Simulation summary

DFT-r2SCAN predicts that LaYNiPd in Amm2 has a shortest Ni–Pd bond length of 2.82 Å, a shortest La–Ni bond length of 2.84 Å and a shortest Y–Pd bond length of 2.91 Å.